Calculated properties

crystal	symmetry	method	bulk modulus [GPa]
Zn$_2$Co$_3$ReAsS$_7$	P$\bar{4}$3m	r2SCAN meta-GGA	117
LaZr2CoIr	Cmcm	MACE-MPA-0 (machine-learned potential)	102